- CsScCdBr6 [P312, #149]: DFT-r2SCAN lowest zone-center optical phonon frequency (negative if imaginary) 34.43 1/cm, mean electronic dielectric constant ε_∞ 2.976, long-wavelength index of refraction (isotropic average) 1.725, birefringence Δn (n_e − n_o) -0.154
- B20 RuGe [P213, #198], n-type conduction: r2SCAN with spin–orbit coupling (remark: The undoped crystal's own electrons and holes change the coefficient by 10 μV/K or more up to 10²⁰ per cm³ at 300 K, up to 10²¹ at 600 K and up to 10²¹ at 900 K, and the second set's often at heavier doping and lower temperature too. Those values hang on the gap, and on giving electrons and holes the same relaxation time. HSE06 gives these bands a gap of 0.52 eV) Seebeck coefficient at room temperature and a carrier concentration of 1e+18 cm⁻³ -63 μV/K, Seebeck coefficient at room temperature and a carrier concentration of 1e+19 cm⁻³ -88 μV/K, Seebeck coefficient at room temperature and a carrier concentration of 1e+20 cm⁻³ -245 μV/K, Seebeck coefficient at room temperature and a carrier concentration of 1e+21 cm⁻³ -183 μV/K